First-principles data

Calculations on cubic MgCr2Se4 (Fd-3m) (at a temperature of 600 K) with r²SCAN yield a heat-carrier mean free path (median) of 61 nm, a median vg of heat-carrying phonons of 2.5 km s⁻¹ and a median relaxation time of heat-carrying phonons of 24 ps.